Within DD-RSH-CAM, interstitial H in tetragonal perovskite barium titanium oxide (remark: By its imaginary polar vibration the perfect crystal would distort at 0 K, and these numbers are for the undistorted form) is found to have a (+/0) donor level above the valence band of 3.44 eV.
Within HSE06, substitutional S on the N site in Mg₄N₄Ti in P1̄, No. 2 (Wyck. 2i, x/a = 0.34, y/b = 0.32, z/c = 0.53) (remark: further charges may be stable) is found to have a (+/0) donor level above the valence band of 2.74 eV and a (+/0) donor level below the conduction band of 0.04 eV.
The N vacancy in ordered Ga₀.₅Al₀.₅N in Pmc2₁, No. 26 (2b site (0.5, 0.34, 0.87)) was studied in DD-RSH-CAM (remark: further charges may be stable), where its (3+/2+) triple donor level above the valence band equals 1.13 eV, its (3+/2+) triple donor level below the conduction band equals 3.89 eV, its (2+/+) double donor level above the valence band equals 1.16 eV, its (2+/+) double donor level below the conduction band equals 3.87 eV, its (+/0) donor level above the valence band equals 4.29 eV and its (+/0) donor level below the conduction band equals 0.73 eV.
P vacancy in Ba3In2P4 in C2/c (site 8f at 0.16 0.09 0.57) was studied in DD-RSH-CAM (remark: further charges may be stable), where its (3+/+) transition level above the valence band equals 0.17 eV, its (3+/+) transition level below the conduction band equals 1.75 eV, its (+/0) donor level above the valence band equals 1.14 eV, its (+/0) donor level below the conduction band equals 0.79 eV, its (0/-) acceptor level above the valence band equals 1.19 eV and its (0/-) acceptor level below the conduction band equals 0.74 eV.
Within r2SCAN with HSE06 band edges, interstitial H in ordered Mg₀.₂Zn₀.₈S in P3m1, No. 156 is found to have a (+/-) transition level above the valence band of 1.80 eV and a (+/-) transition level below the conduction band of 1.65 eV.
Within r2SCAN+rVV10 with HSE06 band edges, substitutional N on the Te site in BiSbTe₃ in P2/m, No. 10 (Wyck. 2n, x/a = 0.28, y/b = 0.5, z/c = 0.36) is found to have a (0/-) acceptor level above the valence band of 0.00 eV and a (0/-) acceptor level below the conduction band of 0.63 eV.
Substitutional Co on the Mg site in magnesium germanium nitride in Cm, No. 8 (Wyckoff position 2a (0, 0, 0)) was studied in r2SCAN with HSE06 band edges (remark: further charges may be stable), where its (+/0) donor level above the valence band equals 0.96 eV and its (+/0) donor level below the conduction band equals 1.79 eV.
Substitutional Zr on the Hf site paired with substitutional Si on the Hf site in m-hafnium dioxide was studied in HSE06, where its (+/0) donor level above the valence band equals 0.70 eV, its (+/0) donor level below the conduction band equals 4.98 eV, its (0/-) acceptor level above the valence band equals 4.72 eV and its (0/-) acceptor level below the conduction band equals 0.97 eV.